Computed values

Q: What does r2SCAN+rVV10 give for monoclinic GaTe(20-1) on top of orthorhombic KCuO<sub>2</sub>(110)?
A: The ideal work of separation is 0.205 J/m2, the shortest film–substrate distance is 3.46 Å and the dipole-induced potential shift at the interface is 0.661 eV.

Q: What does r2SCAN+rVV10 give for cubic BeS(110) on top of rhombohedral RbHoO<sub>2</sub>(10-14), lattice match 3?
A: The ideal work of separation is 1.01 J/m2, the shortest film–substrate distance is 1.48 Å and the dipole-induced potential shift at the interface is 2.63 eV.

Task: estimate the r2SCAN+rVV10 result for Im-3m Na(111) on Fm-3m Ag(111).
Answer: ideal work of separation 1.09 J/m2, shortest film–substrate distance 2.89 Å and ΔΦ (film relative to the substrate) -1.84 eV

Q: What does r2SCAN+rVV10 give for rhombohedral RbTbS<sub>2</sub>(0001) on top of rhombohedral NaHoS<sub>2</sub>(0001)?
A: The ideal work of separation is 1.20 J/m2, the shortest film–substrate distance is 3.03 Å and the dipole-induced potential shift at the interface is -1.86 eV.

Q: What does r2SCAN+rVV10 give for cubic CdS(100) on top of hexagonal YCuO<sub>2</sub>(11-20)?
A: The ideal work of separation is 1.01 J/m2, the shortest film–substrate distance is 2.25 Å and the dipole-induced potential shift at the interface is 1.35 eV.

Task: estimate the r2SCAN+rVV10 result for cubic Ag(111) on top of tetragonal CuAl<sub>2</sub>(110).
Answer: ideal work of separation 2.39 J/m2, shortest film–substrate distance 2.61 Å and ΔΦ (film relative to the substrate) 0.19 eV

Task: estimate the r2SCAN+rVV10 result for I-42m Cu2HgGeS4(103) on Cm ScAl3N4(010) [wurtzite (11-20)].
Answer: ideal work of separation 1.02 J/m2, shortest film–substrate distance 1.79 Å and dipole-induced potential shift at the interface 1.35 eV

Q: What does r2SCAN+rVV10 give for the TiN(001)/Al-terminated Ti<sub>3</sub>AlC<sub>2</sub>(0001) interface?
A: The ideal work of separation is 1.52 J/m2, the work of adhesion (capped at twice the metal surface energy) is 1.52 J/m2, the Young contact angle θ<sub>Y</sub> is 98.3 degrees and the equilibrium interface separation d<sub>eq</sub> is 2.17 Å.

Task: estimate the r2SCAN+rVV10 result for orthorhombic PtGe(001) on top of rhombohedral CuAlO<sub>2</sub>(01-12) (remark: this method failed a lab check: work of separation).
Answer: ideal work of separation 0.84 J/m2

Task: estimate the r2SCAN+rVV10 result for cubic YZn(111) on top of TiSi<sub>2</sub>(010) [Fddd].
Answer: ideal work of separation 3.42 J/m2, shortest film–substrate distance 2.83 Å and ΔΦ (film relative to the substrate) -2.18 eV

Q: What does r2SCAN+rVV10 give for monoclinic As<sub>2</sub>Te<sub>3</sub>(001) on top of orthorhombic HfGeTe<sub>4</sub>(010)?
A: The ideal work of separation is 0.25 J/m2, the shortest film–substrate distance is 3.26 Å and the dipole-induced potential shift at the interface is 0.10 eV.

Q: What does r2SCAN+rVV10 give for Pm-3m TbHg(110) on P-6m2 NbN(10-10)?
A: The ideal work of separation is 2.44 J/m2, the shortest film–substrate distance is 2.24 Å and the ΔΦ (film relative to the substrate) is -1.86 eV.